Computed values

Calculations on Ga2PSe in No. 160 with r²SCAN+rVV10 yield a unit cell volume (hexagonal axes, 24 atoms) of 534.2 Å³.
With r2SCAN meta-GGA, we obtain for Ti2TaTl in No. 63 a conventional cell volume (Z = 4) of 291.2 Å³.
With PET-OMat-S (machine-learned potential), we obtain for AlSc4N5 in I4/mmm a cell volume of 220.6 Å³ and a number of atoms in the cell of 20.
Calculations on NiAs-type IrSn in No. 194 with GGA-PBEsol yield a cell volume V of 76.82 Å³, a number of formula units Z of 2 and a volume per atom of 19.21 Å³.